Calculated properties

r²SCAN+rVV10 run on ZnIn2Te3S (P1) finished: vibrational contribution to the entropy at 50 K = 53.2 J/(mol K), vibrational contribution to the entropy at 100 K = 124.6 J/(mol K), vibrational contribution to the entropy at 200 K = 225.4 J/(mol K), vibrational contribution to the entropy at 298 K = 290.5 J/(mol K), vibrational contribution to the entropy at 600 K = 410.2 J/(mol K), vibrational contribution to the entropy at 1000 K = 498.4 J/(mol K)
r2SCAN run on SrHfCu₄Al₂ (P6̄m2, #187) finished: E_hull = 79 meV atom⁻¹, cohesive energy per atom = 4.10 eV/atom, density of states at the Fermi energy = 0.37 per eV per atom, Sommerfeld constant without mass enhancement = 7.04 mJ/(mol K²), mass density = 6.74 g/cm^3, formation enthalpy with spin-orbit coupling = -0.239 eV/atom